r2SCAN meta-GGA gives ScPdZnGa (space group F-43m) a λ_dip (reflectance) of 440 nm and a dip reflectance of 34 %.